First-principles data

Al2Zr9Sc [P4/mmm, No. 123] was studied in r2SCAN meta-GGA, where its reflectance (450 nm) equals 54 %, its reflectance (550 nm) equals 58 %, its reflectance (633 nm) equals 60 % and its reflectance (650 nm) equals 61 %.

Sc2Te [Pnma] was studied in r2SCAN meta-GGA, where its electrons per atom (filled shells, Sc 3d) equals 2.0, its band centre from the Fermi level (filled shells, Sc 3d) equals -1.49 eV, its electrons per atom (filled shells, Te 5s) equals 1.7, its band centre from the Fermi level (filled shells, Te 5s) equals -12.79 eV, its electrons per atom (filled shells, Te 5p) equals 4.6 and its band centre from the Fermi level (filled shells, Te 5p) equals -4.56 eV.